{"formula": "hafnium indium carbide (Hf2In2C)", "sg": "R-3m", "xc": "HSE06", "cell volume (hexagonal axes) [Å³]": 292.4, "number of atoms in the cell": 15}
{"formula": "strontium zinc silicide (SrZnSi)", "sg": "P63/mmc", "xc": "HSE06", "cell volume (6 atoms) [Å³]": 144.7}